Computed values

C14 NbMn2 by PBEsol → total spin moment per formula unit 0.00 μB
tetragonal AlGeAsO6 (P42nm, No. 102) by r2SCAN+rVV10 → total spin moment per formula unit 0.00 μB
orthorhombic AlW3N5 (Pmn21, No. 31) by r2SCAN → total spin moment per formula unit 0.00 μB
monoclinic TiVBr2Cl2 (P2/c, No. 13) by r2SCAN+U+rVV10 → total spin moment per formula unit 0.00 μB
rhombohedral MnHfO3 (R-3, No. 148) by r2SCAN → total spin moment per formula unit 0.00 μB
Na2Fe2OSe2 (I4/mmm) by LDA (remark: other calculations of this phase find no net moment) → total spin moment per formula unit 7.47 μB
tetragonal GdNb2Al4 (I4/mmm, No. 139) by HSE06 (remark: another spin order may be lower) → total spin moment per formula unit 6.97 μB
NiSe (P4/nmm) by r2SCAN+rVV10 → total spin moment per formula unit 0.00 μB
tetragonal Sc5ZrCu4 (P4/mmm, No. 123) by r2SCAN (remark: the magnetic order is undecided) → total spin moment per formula unit 0.00 μB
rhombohedral Cs3RbCaCr3I12 (R-3, No. 148) by r2SCAN+rVV10 → total spin moment per formula unit 12.0 μB
rhombohedral Na2HgMnCl6 (R3, No. 146) by DD-r2SCANH (remark: another spin order may be lower) → total spin moment per formula unit 5.0 μB
orthorhombic RbInSnI6 (Imma, No. 74) by r2SCAN+rVV10 → total spin moment per formula unit 0.00 μB